Simulation summary

* orthorhombic PtMgGe2 [Cmcm]: DFT-r2SCAN reflection dip wavelength λ_dip 540 nm, reflectivity at the dip 53 %
* tetragonal RhMoTa4 [P4/mmm]: DFT-r2SCAN unscreened Drude plasma energy 5.24 eV, smallest eigenvalue of the unscreened plasma frequency tensor 4.14 eV, ħω of the lowest plasmon 21.97 eV, −ε_1/ε_2 at 633 nm 0.25, solar-weighted absorptance of an optically thick sample 36 %, daylight transmittance of a 10 nm film 18 %